* ordered Hf0.2Ti0.8Se1.6Te0.4 (No. 164): rVV10 density of states within about 0.4 eV of the Fermi energy 0.472 states/eV per atom
* La2Mg4RuIr (Amm2): r2SCAN N(E_F) with SOC 0.74 per eV per atom, cohesion energy calculated with SO coupling 3.71 eV per atom
* Zr4CuGa (P4/mcc): r2SCAN smallest copper–copper separation d_min 2.65 angstrom, smallest gallium–gallium separation d_min 2.65 angstrom, Zr–Cu nearest-neighbor distance 2.84 angstrom
* ordered Mg2Ga0.5Al0.5 (No. 38): r2SCAN elastic shear modulus 26.2 GPa, E 66.9 GPa, Poisson's ratio (μ) 0.28, ρ_calc 2.70 g/cc, bulk modulus under hydrostatic loading 49.6 GPa, universal anisotropy index A^U 0.03
* Sr9Cu2Zn4O14 (No. 12): r²SCAN shifted to the HSE06 gap n(0) 1.89, high-frequency dielectric constant ε_∞ 3.59, real refractive index (589 nm) 1.94, long-wavelength birefringence 0.036, birefringence Δn at 589 nm 0.044, Abbe no. 27
* NiVSbO6 (No. 163): r²SCAN+U hole eff. mass (ab plane) 9.6 m₀, c-axis hole effective mass 2.7 m₀
* CaMgAg (No. 62): r2SCAN orbital-resolved DOS at E_F for Ca 3d (eV⁻¹ per Ca atom) 0.53, orbital-resolved DOS at E_F for Ag 4d (eV⁻¹ per Ag atom) 0.025
* Co2N (Cmmm): r2SCAN CIELAB lightness L* 81, colour parameter a* 1, b* 2, chroma C* 2